Computed values

RhBaTeO₆ in P312 by DFT-r2SCAN => hole eff. mass (ab plane) 33 mₑ, effective hole mass along the crystallographic c axis 20 mₑ
KY2MnO5 in Immm by r2SCAN+U => energy above the convex hull 32 meV atom⁻¹, density 4.82 g/cm^3
BaPr2ZnO5 in I4/mcm, (101) surface, ending in half a plane of O over Pr, from the bulk band edges by DFT-HSE06 (remark: 4f levels left out) => surface electron affinity χ 1.63 eV
CuHf₃ in P4/mmm, in the Hf₃Pd lattice by DFT-r2SCAN => mean nearest-neighbour (NN) spacing 2.909 Å, mean distance between the copper site and the 12 closest atoms 2.969 Å
MgLi₃K₃Br₈ in R3̄m by r2SCAN+rVV10 => energy above the convex hull 39 meV atom⁻¹, atomization energy per atom 3.22 eV per atom, density 3.19 g/cm^3
(1 1 0) PtBa₂O₃ surface in Immm, top layer Ba₂PtO₂, then O and, on the other side, top layer O, then Ba₂PtO₂ by DFT-r2SCAN => average surface energy 0.72 J/m^2, isotropic part of the mean tensile surface stress 1.0 N/m
TiYN₂ in P3 by DFT-r2SCAN => E_f -1.87 eV per atom
NpLa₃O₄Cl₄ in P4mm by r2SCAN+U => E_f -3.45 eV per atom
sigma-nickel(II) pyrophosphate by r2SCAN+U => maximum phonon frequency 1252 cm⁻¹, highest LO phonon frequency at Γ 1252 cm⁻¹, average phonon frequency 495 cm⁻¹, Debye temperature θD from the average phonon frequency 949 K, largest frequency gap in the phonon band structure 196 cm⁻¹, E_ZPE 92.0 meV atom⁻¹
niobium pentafluoride in Pnma by r2SCAN+rVV10 => electron effective mass for density of states calculations 9.5 mₑ, conduction-band effective DOS at 300 K 7.3e+20 per cm³, energy separation to the next conduction band 0.00 eV, hole effective mass mp* 11 mₑ, hole DOS effective mass 15 mₑ, 300 K effective density of valence-band states NV 1.4e+21 per cm³
Ga₂InSb₃ in Cc, neutral In vacancy (V_In), indium-rich environment by r2SCAN+rVV10 => energy of formation with atoms fixed at their unrelaxed positions 3.08 eV
rhodium tribromide in P3̄1c by r2SCAN+rVV10 => energy separation between the two highest valence bands 0.00 eV
ZnAgRbTe₂ in Cmme by r2SCAN+rVV10 => E_f -0.61 eV per atom
PtZr₃ in Pm3̄n by DFT-r2SCAN => interband part of Im ε(ω) at a photon energy of 0.5 eV 101, interband part of Im ε(ω) at a photon energy of 0.75 eV 66, interband part of Im ε(ω) at a photon energy of 1 eV 38, interband part of Im ε(ω) at a photon energy of 1.25 eV 45, interband part of Im ε(ω) at a photon energy of 1.5 eV 34, interband part of Im ε(ω) at a photon energy of 2 eV 30
C₂H₃CuN₄ in P2₁/c by DFT-HSE06 => theoretical Eg^dir 3.88 eV, theoretical Eg^SOC 3.82 eV
melt-quenched amorphous Y₄₀O₆₀, Si dopant on an Y site (Si_Y), mean across sites by DFT-HSE06 (remark: this method missed its lab check; a learned potential made the glass) => vertical transition level (-1 → 0) relative to the valence band maximum 1.68 eV, vertical transition level (-1 → 0), depth below the conduction band minimum 3.55 eV